non-crystalline Zr–Si–Hf–O (13.7 at.% Zr, 11 at.% Si, 8.7 at.% Hf and 66.7 at.% O)
functional: r²SCAN+rVV10
remark: a learned potential made the glass
vibrational specific heat (harmonic, T = 500 K): 0.513 kJ/(kg K)
vibrational specific heat (harmonic, T = 600 K): 0.535 kJ/(kg K)

non-crystalline In–Ga–W–O (18 at.% In, 11.1 at.% Ga, 6.8 at.% W and 64.1 at.% O)
functional: r²SCAN+rVV10
remark: a learned potential made the glass
vibrational specific heat (harmonic, T = 500 K): 0.434 kJ/(kg K)
vibrational specific heat (harmonic, T = 600 K): 0.448 kJ/(kg K)

non-crystalline SnTeS (atomic ratio Sn:Te:S = 9:74:17)
functional: r²SCAN+rVV10
remark: a learned potential made the glass
vibrational specific heat (harmonic, T = 500 K): 0.223 kJ/(kg K)
vibrational specific heat (harmonic, T = 600 K): 0.224 kJ/(kg K)

non-crystalline C:H (53 at.% C and 47 at.% H, 1.506 g/cc)
functional: r²SCAN+rVV10
remark: a learned potential made the glass
vibrational specific heat (harmonic, T = 500 K): 1.83 kJ/(kg K)
vibrational specific heat (harmonic, T = 600 K): 2.09 kJ/(kg K)